DFT results

orthorhombic Sr3Ga2N4 (space group Pnna), positive charge carriers (holes) | HSE06+SOC | Seebeck coefficient at 600 K and a carrier concentration of 1e+18 cm⁻³: 806 μV K⁻¹ | Seebeck coefficient at 600 K and a carrier concentration of 1e+19 cm⁻³: 608 μV K⁻¹ | Seebeck coefficient at 600 K and a carrier concentration of 1e+20 cm⁻³: 409 μV K⁻¹ | Seebeck coefficient at 600 K and a carrier concentration of 1e+21 cm⁻³: 211 μV K⁻¹